Computed values

FeCoNi<sub>2</sub> (P4/mmm, No. 123)
functional: r²SCAN
unit cell volume: 43.48 Å³
number of formula units Z: 1

Sr<sub>4</sub>Zn<sub>3</sub>Ga<sub>5</sub> (P-6m2, No. 187)
functional: r²SCAN
unit cell volume: 304.4 Å³
number of formula units Z: 1
volume per atom: 25.37 Å³

inverse perovskite barium lithium hydride
functional: r²SCAN
unit cell volume: 63.95 Å³
number of formula units Z: 1
volume per atom: 12.79 Å³

CdMnSSe (R3m)
functional: GGA-PBEsol
remark: not the ground state
unit cell volume (hexagonal axes, Z = 3): 232.8 Å³
volume per atom: 19.40 Å³

Pt3InAs5 (R3m)
functional: r²SCAN+rVV10
unit cell volume (hexagonal axes, 27 atoms): 551.1 Å³
volume per atom: 20.41 Å³

NaSr<sub>3</sub>PbB<sub>3</sub>N<sub>6</sub> (R-3m, No. 166)
functional: PET-OMAD-S (machine-learned potential)
unit cell volume (hexagonal axes, Z = 3): 630.4 Å³

Sn<sub>3</sub>Ge<sub>6</sub>Si (R3m, No. 160)
functional: r²SCAN+rVV10
unit cell volume (hexagonal axes): 773.1 Å³
number of formula units Z: 3

MoFeIr<sub>2</sub> (Pmmm, No. 47)
functional: AM05
remark: not the ground state
unit cell volume: 54.35 Å³
number of formula units Z: 1
volume per atom: 13.59 Å³

C<sub>16</sub>H<sub>16</sub>F<sub>3</sub>NO<sub>4</sub> (P-1, No. 2)
functional: r²SCAN+rVV10
unit cell volume (Z = 2): 706.4 Å³

In<sub>3</sub>P<sub>2</sub>As (P3m1, No. 156)
functional: LDA
unit cell volume (6 atoms): 154.0 Å³
volume per atom: 25.67 Å³

lead metastannate (PbSnO<sub>3</sub>) (R-3, No. 148)
functional: r²SCAN
unit cell volume (hexagonal axes, Z = 6): 515.4 Å³

ZrHfO<sub>4</sub> (C2, No. 5)
functional: SevenNet-0 (machine-learned potential)
unit cell volume: 726.6 Å³
number of atoms in the cell: 24